Formula, Space group, System, Functional, Remark, Result
Zr2RhPd, "Amm2, orthorhombic", -, r2SCAN meta-GGA, -, elastic constant C11 218 GPa; elastic constant C12 142 GPa; elastic constant C13 153 GPa; elastic constant C22 165 GPa; elastic constant C23 122 GPa; elastic constant C33 225 GPa
HfZrMnFe, "F-43m, cubic", -, r2SCAN meta-GGA, -, formation energy per atom -0.03 eV per atom
NaAu(CN3S2)2·3H2O, "P-1, triclinic", "(010) surface, outermost layer N, subsurface N and NH, from the bulk band edges", r²SCAN+rVV10, -, valence band maximum below the vacuum level 6.19 eV
HgBiP, "P3m1, trigonal", -, DFT (PBEsol), -, bulk modulus B0 41 GPa
Ta2V3Si, R-3m, -, r2SCAN meta-GGA, -, plasma energy 3.32 eV; root-mean-square Fermi velocity 2.68 ×10⁵ m/s; ρ·λ 12.8 ×10⁻¹⁶ Ω m²; lowest Drude plasma frequency 3.28 eV; largest intraband plasma frequency 3.39 eV; ρλ along the most favorable axis 12.7 ×10⁻¹⁶ Ω m²
K2Ce(NO3)6, "P21/c, monoclinic", -, r2SCAN meta-GGA, -, average Bader charge of K 0.92 e; average Bader charge of Ce 2.43 e; average Bader charge of N 0.91 e; average Bader charge of O -0.54 e
NaCd2ZnF8, "Cmmm, orthorhombic", -, HSE06 hybrid DFT, -, calculated band gap 0.93 eV
La2SiO5, "C2/c, monoclinic", -, r2SCAN meta-GGA, -, maximum phonon frequency 1018 cm^-1; highest zone-center longitudinal optical phonon frequency 1018 cm^-1; ⟨ωph⟩ 371 cm^-1; Debye temperature from the mean phonon frequency 711 K; maximum phonon gap 283 cm^-1; zero-point energy (ZPE) 69.0 meV/atom
InTiVF6, "C2/c, monoclinic", -, r²SCAN+U, -, pressure derivative of the band gap -12.7 meV/GPa; calculated band gap volume deformation potential 0.41 eV; calculated aV (lowest direct gap) 0.48 eV; logarithmic volume derivative of the magnetic moment 0.01; bulk modulus 32.1 GPa
Rb3Pr3P4S16, P-1, "N on S's site, site 2i at 0.45 0.1 0.38", HSE06 hybrid DFT, 4f levels left out, (+1/-1) CTL above the VBM 0.96 eV; (+1/-1) CTL below the CBM 2.31 eV
BaAgAuS2, "Cmme, orthorhombic", -, r2SCAN meta-GGA, -, specific heat at constant volume at 298 K 0.236 kJ/(kg K)
SnSe2/WSi2N4 van der Waals heterostructure, -, -, r²SCAN+rVV10 with HSE06 band edges, "unreliable, as it has next to no gap", CBO (SnSe2 relative to WSi2N4) -2.07 eV